DFT results

Within DFT (r2SCAN), the 3d core orbital of ruthenium in RuMnBa<sub>4</sub>O<sub>8</sub> in Cmmm (reference: ruthenium, in space group 194) is found to have an initial-state contribution to the binding energy shift of 2.13 eV.
Within DFT (r2SCAN), the phosphorus-carbon pair (P<sub>N</sub>–C<sub>Ga</sub>) in alpha-gallium nitride (remark: C_Ga–P_N can rearrange into a lower defect) is found to have a metastable (4+/3+) charge transition level above the VBM of -0.54 eV and a metastable (3+/2+) charge transition level above the VBM of -0.04 eV.
Within DFT (r2SCAN), Sr4Pt3Au in Pmm2 is found to have an interband ε<sub>2</sub> at 0.5 eV of 10, an interband ε<sub>2</sub> at 0.75 eV of 7.4, an interband ε<sub>2</sub> at 1 eV of 12, an interband ε<sub>2</sub> at 1.25 eV of 13, an interband ε<sub>2</sub> at 1.5 eV of 12 and an interband ε<sub>2</sub> at 2 eV of 13.
Within hybrid DFT (HSE06), W<sub>5</sub>V<sub>3</sub> in P4/mmm is found to have a ΔH<sub>f</sub> of -0.11 eV per atom.